Simulation summary

delta-iron selenide was studied in r2SCAN+rVV10, where its magnetic moment equals 0.00 μB per formula unit.

GaTi3N2 (P63/mmc) was studied in DFT (PBEsol), where its magnetic moment equals 0.00 μB per formula unit.

Ti6PdHg (Pm-3) was studied in DFT (r2SCAN) (remark: the magnetic order is undecided), where its magnetic moment equals 0.00 μB per formula unit.

Within DFT (r2SCAN), Zr6Sb2As (P-62m) is found to have a magnetic moment of 0.00 μB per formula unit.

manganese rhodium germanide (MnRhGe) (Ima2, orthorhombic) was studied in DFT (PBE), where its magnetic moment equals 3.83 μB per formula unit.

Within DFT (r2SCAN), Zr36Cd18N19 (P3m1) is found to have a magnetic moment of 0.00 μB per formula unit.

barium iron germanide (BaFe2Ge2) (I4/mmm, tetragonal) was studied in DFT (r2SCAN), where its magnetic moment equals 0.00 μB per formula unit.

H6Rb2SiZn (R-3m, rhombohedral) was studied in DFT (r2SCAN), where its magnetic moment equals 0.00 μB per formula unit.

Within r2SCAN+rVV10, calcium manganese vanadium oxide (Ca2Mn2VO8) (C2, monoclinic) (remark: another spin order may be lower) is found to have a magnetic moment of 7.00 μB per formula unit.

cesium scandium telluride (CsScTe2) (P63/mmc, hexagonal) was studied in r2SCAN+rVV10, where its magnetic moment equals 0.00 μB per formula unit.

strontium tin sulfide (Sr4SnS5) (I4/mmm, tetragonal) was studied in hybrid DFT (HSE06), where its magnetic moment equals 0.00 μB per formula unit.

LaLu3Te6 (C2/m) was studied in hybrid DFT (HSE06), where its magnetic moment equals 0.00 μB per formula unit.